DFT results

DFT-PBEsol gives AgLi3Ba4P4 [No. 44] a longitudinal speed of sound in a polycrystal of 4.463 km/s, a transverse speed of sound in a polycrystal of 2.679 km/s and an elastic Debye temperature of 302.9 K.
MACE-MPA-0 (machine-learned potential) gives InFeRuTa [No. 216] a longitudinal speed of sound in a polycrystal of 5.310 km/s, a transverse speed of sound in a polycrystal of 2.825 km/s and an elastic Debye temperature of 376.9 K.
DFT-PBEsol predicts that ZrTi3Fe4H4 [Fmm2] has a longitudinal speed of sound in a polycrystal of 6.635 km/s, a transverse speed of sound in a polycrystal of 3.394 km/s and an elastic Debye temperature of 533.3 K.
N12 gives Au2AsPO8 [No. 5] (remark: doubtful: it relaxed to a cell whose proportions differ from the given one's by over 8%) a longitudinal speed of sound in a polycrystal of 2.875 km/s, a transverse speed of sound in a polycrystal of 1.622 km/s and an elastic Debye temperature of 215.1 K.